Compound & Symmetry & System & Functional & Result \\
\hline
orthorhombic CoHoCsSe$_{3}$ & Cmcm & T = 600 K & r²SCAN+rVV10 & phonon thermal conductivity 0.81 W/mK; phonon thermal conductivity of the isotopically pure crystal 0.81 W/mK; lattice thermal conductivity κ$_{L}$ for 100 nm grains 0.70 W/mK; phonon thermal diffusivity 0.57 mm²/s; ρc_v 1.42 MJ/(m³ K); heat-capacity-weighted mean anharmonic linewidth relative to frequency (%) 4.0 \\
Se(10-10) on a GaPO$_{4}$(0001) substrate & - & - & r²SCAN+rVV10 with HSE06 band edges & valence band offset E$_{v}$(Se) − E$_{v}$(GaPO$_{4}$) 2.06 eV; conduction band offset E$_{c}$(Se) − E$_{c}$(GaPO$_{4}$) -3.08 eV \\
Ca2ZnF6 & P21/c & - & r2SCAN & stiffness matrix element C$_{46}$ 3.8 GPa \\
tetragonal MnLaSi & P4/nmm & - & r2SCAN & normalized volume derivative of the magnetic moment, (V/M)(dM/dV) 0.48; bulk modulus 58.8 GPa \\
orthorhombic ZnCoSc$_{2}$ & Cmcm & - & r2SCAN & shear modulus G 54.4 GPa; Young's modulus 135 GPa; Poisson's ratio 0.24; mass per unit volume 5.18 g/cm³; bulk modulus 87.4 GPa; universal anisotropy index A^U 0.31 \\
tetragonal SnRh$_{2}$Ti & I4/mmm & - & optPBE-vdW & D(E) averaged from about 0.4 eV below to about 0.4 eV above E$_{F}$ 0.626 states/eV per atom \\
rhombohedral Sb$_{4}$Se$_{2}$S & R-3m & - & Meep, on r²SCAN+D4 & wire-grid PER at 248 nm 21.6 dB; wire-grid transmission for the passed polarisation at 248 nm 52 % \\
CsIn2VCl6 & P21/c & - & r²SCAN+U+rVV10 & net magnetic moment μ 0.20 Bohr magnetons per atom \\